First-principles data

Crystal, Symmetry, Method, Formation energy [eV/atom]
K3Sc2Sb3, #12, DFT-r2SCAN, -0.73
Sr2FeOsO6, #2, DFT-r2SCAN, -2.17
ordered Na0.5Li1.5O, #224, rev-vdW-DF2, -1.68
Hg2MoO2F4, #5, r2SCAN+rVV10, -1.96
BiSc3Te3, #11, DFT-r2SCAN, -1.24
InAuCuSn, #156, DFT-PBE, -0.13
La3Th5, Im-3m, r2SCAN+rVV10, 0.04
TiRu3C, Pm-3m, DFT-r2SCAN, -0.25